crystal, functional, cell volume [Å³], number of formula units Z
cuprite (copper(I) oxide), DFT-LDA, 72.72, 2